DFT results

formula; symmetry; method; remark; result
monoclinic Nb3Si5As; C2; r2SCAN; -; unit cell volume (18 atoms) 266.9 Å³
rhombohedral LiPd4HgAl2; R-3m; PBEsol; -; "unit cell volume (hexagonal axes) 350.5 Å³; number of formula units Z 3; volume per atom 14.60 Å³"
hexagonal TlPb2; P6/mmm; r2SCAN; -; unit cell volume (3 atoms) 93.34 Å³
tetragonal Y2Pt3AgSn4; P-4m2; r2SCAN; -; "unit cell volume 219.7 Å³; number of atoms in the cell 10"
hexagonal Hf4RuAlC2; P-6m2; r²SCAN+SOC; -; "unit cell volume 126.4 Å³; number of atoms in the cell 8; volume per atom 15.80 Å³"
tetragonal Zr2Ta2Cu; I4/mmm; r2SCAN; -; "unit cell volume 187.7 Å³; number of formula units Z 2"
cubic Ru7Al; Fm-3m; optB88-vdW; -; unit cell volume (32 atoms) 443.2 Å³
cubic Sc2RuPt; Fm-3m; PBEsol; -; unit cell volume (16 atoms) 262.8 Å³
trigonal Rh2Al2Ge; P-3m1; PET-MAD-S 1.6 (machine-learned potential); -; "unit cell volume 76.38 Å³; number of atoms in the cell 5"
trigonal manganese(II) fluoride (MnF2); P-31m; r²SCAN+U; -; "unit cell volume (Z = 3) 116.0 Å³; volume per atom 12.89 Å³"
Ca3Cd2Al; P4/mmm; r²SCAN+SOC; -; unit cell volume (6 atoms) 162.3 Å³
hexagonal ScZrSnC; P-6m2; r2SCAN; -; unit cell volume (Z = 2) 145.0 Å³
Hf3TiCr2Ir2; I4mm; r2SCAN; doubtful; "unit cell volume 262.6 Å³; number of atoms in the cell 16; volume per atom 16.41 Å³"
monoclinic In2AlBi3; Cm; LDA; -; "unit cell volume 327.4 Å³; number of formula units Z 2"
hexagonal La5Ge3; P6_3/mcm; r²SCAN+rVV10; -; unit cell volume (16 atoms) 483.5 Å³
monoclinic GaAl4As4Sb; Cm; LAK; -; "unit cell volume 499.8 Å³; number of formula units Z 2"
MnP-type palladium monosilicide; -; r2SCAN; -; "unit cell volume (8 atoms) 118.2 Å³; volume per atom 14.77 Å³"
trigonal CuRhS2; P3m1; r2SCAN; -; unit cell volume (4 atoms) 64.68 Å³
Na2VS2F; C2/m; HSE06; -; "unit cell volume 197.8 Å³; number of atoms in the cell 12"
Pd4Ga3Ge; R3; revTPSS; -; "unit cell volume (hexagonal axes) 350.9 Å³; number of atoms in the cell 24"
trigonal BaMg2P2O8; P-3; vdW-DF3-opt2; -; "unit cell volume 200.9 Å³; number of atoms in the cell 13"
orthorhombic Re2RuB; Cmcm; r2SCAN; -; "unit cell volume 193.9 Å³; number of formula units Z 4; volume per atom 12.12 Å³"
monoclinic Pt2S2SeTe; Cm; optB88-vdW; -; "unit cell volume 253.7 Å³; number of formula units Z 2"
monoclinic Y2Mo3Si4; P2_1/c; r2SCAN; -; unit cell volume (Z = 2) 301.9 Å³
rhombohedral In4Te2SeS; R3m; LDA; -; "unit cell volume (hexagonal axes, 24 atoms) 715.8 Å³; volume per atom 29.83 Å³"
orthorhombic NbCoB2; Pnma; PET-OMAD-S (machine-learned potential); -; "unit cell volume 150.0 Å³; number of atoms in the cell 16"
monoclinic FePtNi2; P2/m; EAM (force field); -; "unit cell volume 140.8 Å³; number of formula units Z 3"
CaMnF6; R-3; r2SCAN; -; "unit cell volume (hexagonal axes) 326.7 Å³; number of formula units Z 3"
monoclinic Ru2GeSi; P2_1; r²SCAN+rVV10; -; "unit cell volume 108.4 Å³; number of formula units Z 2; volume per atom 13.55 Å³"
rhombohedral AgFeMn2O6; R3; PBEsol; -; unit cell volume (hexagonal axes, 30 atoms) 304.4 Å³
monoclinic HfTaN; Pm; r2SCAN; -; "unit cell volume 169.7 Å³; number of atoms in the cell 12"
hexagonal YMg9; P-6m2; r2SCAN; -; "unit cell volume 237.6 Å³; number of formula units Z 1"